Computed values

compound & space group & theory & remark & net magnetic moment μ [μB per atom] \\
\hline
Rb₂S₃TeZn₃ & P2₁/c & HSEsol & - & 0.0 \\
B₂CCo₂La & I4/mmm & DFT (r2SCAN) & - & 0.0 \\
K4V7SbO20 & Pm & r²SCAN+U & - & 0.0 \\
CuGaSe₄Zn₂ & I-4 & r²SCANh & - & 0.0 \\
As₂Ba₂CuRh & Pmmn & DFT (r2SCAN) & - & 0.0 \\
Na₂O₃Ti & C2/c & hybrid DFT (HSE06) & - & 0.0 \\
nickel cyanamide & P6₃/mmc & DFT (PBE) & - & 0.0 \\
Nb₃Re & P4/mmm & DFT (PBEsol) & - & 0.0 \\
AlMn₂Rh₄Si & P4/mmm & DFT (r2SCAN) & - & 1.1 \\
BaThS3 & Cmcm & hybrid DFT (HSE06) & - & 0.0 \\
IrRh & P4/mmm & DFT (r2SCAN) & - & 0.0 \\
caesium metaphosphate & Cmc2₁ & DFT (PBE) & - & 0.0 \\
Ba₂NbO₆Pr & R-3 & DFT (r2SCAN) & 4f moments left out & 0.0 \\
H₂NaPd & P4/mmm & DFT (PBEsol) & - & 0.0 \\
NdRhSi & P213 & DFT (r2SCAN) & 4f moments left out & 0.0 \\
Ge₃LaV & P6₃/mmc & DFT (r2SCAN) & - & 0.0 \\
beta-caesium chromium triiodide & Pbcn & DFT (PBE) & - & 0.0 \\
Rb2NaInF6 & Fm-3m & hybrid DFT (HSE06) & - & 0.0 \\
Al₂B₁₂Ca₃Si₂ & I4/mmm & DFT (r2SCAN) & - & 0.0 \\
CaPtTe & F-43m & DFT (PBE) & - & 0.0 \\
NbMnB2 & Amm2 & DFT (PBE) & - & 0.5 \\
rubidium cyanate & P4mm & DFT (r2SCAN) & - & 0.0 \\
KS₂Zr & R-3m & DFT (PBE) & - & 0.0 \\
HLiSe & Cc & r²SCAN+rVV10 & - & 0.0 \\